DFT results

At the r²SCAN level, Y2NCl3 (space group Pbcn) (at 300 K) shows a median speed (heat carriers along the worst direction) of 2.2 km/s and a median lifetime (heat carriers along the worst direction) of 4.7 ps.